Simulation summary

1. HfZrCrN$_{3}$ (space group P3m1): DFT-r2SCAN conventional cell volume 65.06 Å³, number of atoms in the cell 6, volume per atom 10.84 Å³
2. Pt$_{3}$NiGeSi$_{3}$ (space group Pm): MACE-MPA-0 (machine-learned potential) volume of the conventional unit cell (Z = 1) 119.6 Å³
3. Na$_{2}$Ca$_{2}$NCl$_{3}$ (space group P$\bar{3}$m1): DFT-r2SCAN cell volume 160.9 Å³, number of formula units Z 1, volume per atom 20.11 Å³
4. TiOCl2 (space group P4/mmm): DFT (LDA) cell volume V 82.11 Å³, number of formula units Z 1